Simulation summary

[GGA-PBEsol] Ge2Si [Imm2], under 2 GPa pressure: hole mass (harmonic mean over directions) = 0.126 m_e
[PBE+D4] Sr2CaF6(11-20) surface [P-3m1], t_film = 7.9 Å: calculated band gap = 5.62 eV
[r2SCAN+U] CaMnSi2O6 [C2]: largest atomic moment = 4.24 μB, magnetisation = 0.00 T, lead of parallel spins over the best other order = -9 meV per magnetic atom
[r²SCAN] Os6GaB3 [P-6m2]: density = 17.45 g/cm³, energy above competing phases = 54 meV/atom, cohesive energy = 7.16 eV/atom, states at Fermi level = 0.26 per eV per atom
[r2SCAN+rVV10] Rb2Ni3S4 [Fmmm]: formation energy = -0.88 eV/atom
[r²SCAN] KCu3O4 [Cmmm]: largest atomic moment = 0.33 μB, magnetisation = 0.00 T
[HSE] CsNdTa2O7 [P4/mmm] (remark: 4f levels left out): calculated least direct gap = 4.03 eV
[r²SCAN] lead metaniobate [P21/c]: density = 6.76 g/cm³, cohesive energy = 6.18 eV/atom; vs experiment: PbNb2O6 (phase not stated): density = 6.6 g/cm³ (298 K)